Simulation summary

Task: estimate the r2SCAN result for MgRu2O6 (space group P321).
Answer: N(EF) 0.075 per eV per atom